Compound	Space group	Case	Method	Remark	Result
non-crystalline lanthanum strontium zirconium hafnium oxide (Sr/(La+Sr+Zr+Hf) = 0.35, Zr/(La+Sr+Zr+Hf) = 0.17, Hf/(La+Sr+Zr+Hf) = 0.08)	-	-	r2SCAN+rVV10	a learned potential made the glass	Cahill-Pohl minimum thermal conductivity at 300 K 0.71 W/(m K); Cahill-Pohl minimum thermal conductivity at high temperature 0.76 W/(m K); longitudinal speed of sound 4.44 km/s; transverse speed of sound 2.24 km/s
zinc-blende GaAs	F-43m	H at an interstitial site	the study of a defect in DD-RSH-CAM (with r2SCAN's lattice and size correction)	-	defect's acceptor level by DD-RSH-CAM, above the valence-band top 0.99 eV; defect's deepest level by DD-RSH-CAM, from the nearer band edge 0.54 eV; interstitial hydrogen's donor level below the conduction-band bottom, by DD-RSH-CAM 0.54 eV; formation energy of interstitial H⁺ at the valence-band top, from H2 gas, by DD-RSH-CAM 1.38 eV
FeSbSe	P21/c	-	DFT (r2SCAN)	-	r2SCAN gap without the coupling 0.71 eV
RhPtAl2	Fm-3m	-	WC	doubtful: it includes the strain energy of another functional's geometry	formation energy -0.99 eV/atom
ordered CaHf0.5Zr0.5N2	P2/m	-	r2SCAN + SOC	The undoped crystal's own electrons and holes change the coefficient by 10 μV/K or more up to 10¹⁸ per cm³ at 900 K, and the second set's often at heavier doping and lower temperature too. Those values hang on the gap, and on giving electrons and holes the same relaxation time. r2SCAN usually makes a gap too narrow. HSE06 gives these bands a gap of 1.37 eV	undoped Seebeck coefficient (best conducting, 600 K) -180 μV/K; undoped Seebeck coefficient (best conducting, 900 K) -156 μV/K; undoped Seebeck coefficient (second, 600 K) -163 μV/K; undoped Seebeck coefficient (second, 900 K) -148 μV/K; undoped Seebeck coefficient (third, 600 K) -450 μV/K; undoped Seebeck coefficient (third, 900 K) -335 μV/K
Zr36Ni11BiN12	Pmm2	-	DFT (r2SCAN)	-	density 7.26 g/cm³; cohesive energy 6.29 eV/atom; states at Fermi level 0.542 per eV per atom
Ag6InAl	P4/mmm	-	DFT (r2SCAN)	-	interband ε2 (3 eV) 6.2; interband ε2 (5 eV) 3.8
AgNi2IO6	R3	-	r2SCAN+U	-	nearest neighbours (I–O) 1.90 Å; nearest neighbours (Ni–O) 2.02 Å; nearest neighbours (Ag–O) 2.27 Å